DFT results

crystal; symmetry; case; functional; remark; result; observed
francisite (BiCu3O2(SeO3)2Cl); -; -; r2SCAN+U+rVV10; -; "energy above the convex hull 0.0 meV atom⁻¹; volumetric mass density 5.48 g/cm3; energy of formation including the spin-orbit interaction -0.969 eV per atom"; density = 5.42 g/cm³ (francisite, calculated from X-ray cell)
orthorhombic intermetallic ScMg2Rh; Cmcm; -; r2SCAN; -; average volume per atom 19.6 Å^3/atom; -
trigonal W2Se3Te; P3m1; -3% (0001) biaxial strain; rVV10; -; softest optical mode frequency at q = 0 (negative if unstable) 21.23 1/cm; -
orthorhombic La2AgGeSe5; Cmc21; -; HSE06; -; theoretical band-gap energy 0.00 eV; -
orthorhombic RbAlH2 (rubidium aluminum hydride); Pnma; -; r2SCAN; -; "electron DOS mass mde 0.55 m_e; NC (300 K) 1e+19 cm^-3; CB1–CB2 separation 0.38 eV; hole effective mass mh* 0.34 m_e; hole density-of-states effective mass 1.4 m_e; valence band effective density of states Nv at 300 K 4.2e+19 cm^-3"; -
hexagonal BaCaAs2 (barium calcium arsenide); P-62m; -; r2SCAN + SOC; The undoped crystal's own electrons and holes change the coefficient by 10 μV/K or more up to 10¹⁹ per cm³ at 300 K, up to 10²⁰ at 600 K and up to 10²⁰ at 900 K, and the second set's often at heavier doping and lower temperature too. Those values, of which some even have their sign reversed, hang on the gap, and on giving electrons and holes the same relaxation time. r2SCAN usually makes a gap too narrow. HSE06 gives these bands a gap of 0.46 eV; "thermopower S (undoped, T = 300 K) -238 μV/K; thermopower S (undoped, T = 600 K) -189 μV/K; thermopower S (undoped, T = 900 K) -171 μV/K"; -
tetragonal intermetallic Mn2PdFe9; P4/mmm; -; SevenNet-l3i5 (machine-learned potential); -; "elastic modulus C44 108.0 GPa; Poisson's ratio (Voigt–Reuss–Hill average) 0.333; polycrystalline longitudinal sound velocity 5.348 km s⁻¹; polycrystalline transverse sound velocity 2.679 km s⁻¹; θD from the mean sound velocity 392.4 K"; -
CaFeO2Cl; C2/m; at 600 K; r2SCAN+U; -; "median vg of heat-carrying phonons along the κ_max direction 2.3 km s⁻¹; median τph (heat carriers, highest-κ direction) 2.2 ps"; -
trigonal TiCrGeC; P-3m1; -; r2SCAN; -; average volume per atom 12.7 Å^3/atom; -
rhombohedral intermetallic ZrNb2Mn9; R-3m; -; r2SCAN; -; worst-axis resistivity scaling figure of merit ρ0 × λ 53.1 ×10⁻¹⁶ Ω m²; -
film of Nb3Pb on 4H-SiC(0001); -; -; r2SCAN with HSE06 band edges; this method failed its lab check; "Schottky barrier to the conduction band 0.86 eV; Schottky barrier to the valence band 2.28 eV"; -
Fe3NiAs4; Pm; -; r2SCAN; -; "elastic stiffness constant C44 79.5 GPa; elastic stiffness constant C55 94.7 GPa; elastic stiffness constant C66 101 GPa; elastic stiffness constant C15 -0.4 GPa; elastic stiffness constant C25 -2.3 GPa; elastic stiffness constant C35 -0.5 GPa"; -
tetragonal intermetallic Y2MgAl; P4/mmm; -; PET-OMAD-S (machine-learned potential); -; E_form -0.27 eV per atom; -
MgMnV(PO4)2F2; P1; -; r2SCAN+U; -; electron effective mass 47.00 m_e; -
monoclinic NaGeSbO5; C2/c; -; r2SCAN; -; "elastic stiffness constant C44 35.9 GPa; elastic stiffness constant C55 92.4 GPa; elastic stiffness constant C66 49.6 GPa; elastic stiffness constant C15 32.2 GPa; elastic stiffness constant C25 16.3 GPa; elastic stiffness constant C35 -19.8 GPa"; -
tetragonal intermetallic AlYPd2; P4/mmm; -; PBEsol; -; softest optical mode frequency at q = 0 (negative if unstable) 98.56 1/cm; -
orthorhombic antimony sulfide bromide; Pnma; mobile electrons; r2SCAN + SOC; -; "Seebeck coefficient (1e+18 cm⁻³ doping, 900 K) -667 μV/K; Seebeck coefficient (1e+19 cm⁻³ doping, 900 K) -469 μV/K; Seebeck coefficient (1e+20 cm⁻³ doping, 900 K) -271 μV/K; Seebeck coefficient (1e+21 cm⁻³ doping, 900 K) -85 μV/K"; -
(1 1 0)-oriented L21 Co2TaGa surface; -; -; r2SCAN; -; surface energy 2.59 J m⁻²; -
hexagonal intermetallic YNi3Au2; P6/mmm; keeping the YNi3Cu2 lattice; LDA; -; "D(E) averaged from about 0.2 eV below to about 0.2 eV above EF 0.917 states/eV per atom; maximum local spin moment 0.000 Bohr magnetons"; -
tetragonal Y2CoIr4Si3 (yttrium cobalt iridium silicide); P-4m2; -; r2SCAN; -; "μ_0M_s 0.14 T; spin polarisation at the Fermi level 2 %"; -
Ta2Co3Au2; R-3m; -; r2SCAN; -; "elastic shear modulus 64.9 GPa; Young modulus 173 GPa; Poisson's ratio 0.33; volumetric mass density 14.7 g/cm3; bulk modulus B 174 GPa; universal anisotropy index (5G_V/GR + KV/KR − 6) 0.28"; -
hexagonal Zr5Ge3B; P63/mcm; -; r2SCAN; -; "volume-specific absorption cross-section σ_abs/V of a small sphere in H₂O (400–700 nm) 11 μm²/μm³; volume-specific absorption cross-section σ_abs/V of a small sphere in H₂O (700–1350 nm) 5.7 μm²/μm³"; -
non-crystalline O0.6Al0.4; -; point defect Ag_i; HSE06; "this method missed its lab check; a learned potential made the glass"; "standard deviation of the vertical +2 → +1 trap level above the valence band edge, taken over sites 0.23 eV; standard deviation of the vertical 0 → +1 trap level above the valence band edge, taken over sites 0.28 eV; standard deviation of the vertical -1 → 0 trap level above the valence band edge, taken over sites 0.23 eV"; -
tetragonal intermetallic BaAuZn3; I4mm; -; r2SCAN; -; "lightness in the CIE L*a*b* color space 86; CIE a* -4; colour coordinate b* 4; colour coordinate C* (CIELAB) 6"; -
Rb2PaF7; C2/c; -; r2SCAN; -; "minimum Pa–F interatomic distance 2.16 Å; minimum Rb–F interatomic distance 2.80 Å"; -
orthorhombic Pt2RhSi (platinum rhodium silicide); Fmmm; -; r2SCAN; -; "minimum Rh–Si interatomic distance 2.37 Å; minimum Pt–Si interatomic distance 2.42 Å"; -
hexagonal intermetallic LaRu; P63/mmc; -; r2SCAN; -; "elastic stiffness constant C11 109 GPa; elastic stiffness constant C12 75.5 GPa; elastic stiffness constant C13 58.2 GPa; elastic stiffness constant C33 228 GPa; elastic stiffness constant C44 16.2 GPa"; -
AgGa9Al2; C2/m; -; r2SCAN; -; "Ag 4d electron count per atom (filled states) 9.7; occupied Ag 4d band center relative to the Fermi level -5.51 eV; Ga 4s electron count per atom (filled states) 1.2; occupied Ga 4s band center relative to the Fermi level -5.78 eV; Ga 4p electron count per atom (filled states) 1.9; occupied Ga 4p band center relative to the Fermi level -4.16 eV"; -
triclinic H3Se2; P1; under 1 GPa pressure; r2SCAN+D3(BJ); -; average volume per atom 15.5 Å^3/atom; -
orthorhombic intermetallic Mg3Zr2In3; Pmmm; -; r2SCAN; -; "unscreened Drude plasma energy 4.16 eV; smallest eigenvalue of the unscreened plasma frequency tensor 3.74 eV; lowest plasmon frequency 13.20 eV; solar absorptance αs (opaque) 48 %; luminous transmittance T_lum for a 10 nm thin film 23 %; hyperbolic window width 0.00 eV"; -
trigonal V3CrGa2C2 (vanadium chromium gallium carbide); P3m1; -; r2SCAN; -; average volume per atom 11.7 Å^3/atom; -
Cs2Ag2PaTe4; C2/m; -; r2SCAN+rVV10; -; Pa-site μ_spin magnitude (incl. SOC) 0.98 Bohr magnetons; -